DFT results

When Cd2STe (R3m) (R3m order with 12% unlike pairs) is calculated with HSE06, the configurational energy relative to the ordered R3m structure containing 25% unlike pairs is -1.767 meV/atom.